* TlCoMnCl₆ [P1, triclinic]: r²SCAN+U+rVV10 Tl 6s orbital occupancy per atom 1.9, VBM-referenced center of mass of the occupied Tl 6s partial DOS -3.03 eV, Tl 6p orbital occupancy per atom 0.7, Co 3d orbital occupancy per atom 7.2, VBM-referenced center of mass of the occupied Co 3d partial DOS -3.31 eV, Mn 3d orbital occupancy per atom 5.1
* RbAgTeCl₆ [P312, trigonal]: r²SCAN+rVV10 Te 5p orbital occupancy per atom 2.6, Cl 3p orbital occupancy per atom 5.5, VBM-referenced center of mass of the occupied Cl 3p partial DOS -2.44 eV
* C₂H₃CuO₂ [P2₁/m, monoclinic]: r²SCAN+rVV10 Cu 3d orbital occupancy per atom 9.7, VBM-referenced center of mass of the occupied Cu 3d partial DOS -1.69 eV, H 1s orbital occupancy per atom 0.6, VBM-referenced center of mass of the occupied H 1s partial DOS -7.14 eV, C 2p orbital occupancy per atom 2.5, VBM-referenced center of mass of the occupied C 2p partial DOS -7.42 eV
* C₃H₃O₃N₃ [C2/c, monoclinic]: r²SCAN+rVV10 N 2p orbital occupancy per atom 4.0, VBM-referenced center of mass of the occupied N 2p partial DOS -5.57 eV
* Na2CaP2S6·8H2O [C2/c]: r²SCAN+rVV10 H 1s orbital occupancy per atom 0.4, VBM-referenced center of mass of the occupied H 1s partial DOS -7.64 eV, P 3p orbital occupancy per atom 2.1, VBM-referenced center of mass of the occupied P 3p partial DOS -4.39 eV, O 2p orbital occupancy per atom 5.0, VBM-referenced center of mass of the occupied O 2p partial DOS -4.95 eV
* Sr2Ga2Al [C2/m]: r2SCAN meta-GGA Ga 4s orbital occupancy per atom 1.3, EF-referenced center of mass of the occupied Ga 4s partial DOS -5.90 eV, Ga 4p orbital occupancy per atom 2.7, EF-referenced center of mass of the occupied Ga 4p partial DOS -1.67 eV, Al 3p orbital occupancy per atom 2.4, EF-referenced center of mass of the occupied Al 3p partial DOS -2.54 eV
* URu₆P₄ [P-6m2, hexagonal]: r2SCAN meta-GGA P 3p orbital occupancy per atom 3.3, EF-referenced center of mass of the occupied P 3p partial DOS -5.29 eV
* MgAgAu₄ [C2/m, monoclinic]: r2SCAN meta-GGA Ag 4d orbital occupancy per atom 9.9, EF-referenced center of mass of the occupied Ag 4d partial DOS -4.86 eV, Au 5d orbital occupancy per atom 9.8, EF-referenced center of mass of the occupied Au 5d partial DOS -4.55 eV